PBEsol, with HSE06's band energies run on TlAlO2 (R32), carriers: electrons finished: best-axis electron mobility from a full-matrix-element calculation = 36 cm²/Vs, basal-plane electron mobility (tetragonal, trigonal or hexagonal crystal) = 36 cm²/Vs, mobility of electrons along the unique axis c of a uniaxial crystal = 5 cm²/Vs, n-type weighted mobility μn(md*/m0)^(3/2) = 58 cm²/Vs, electron momentum scattering time = 9 fs, absolute value of the Seebeck coefficient S at n = 10¹⁸ cm⁻³ (n-type, same model) = 510 μV/K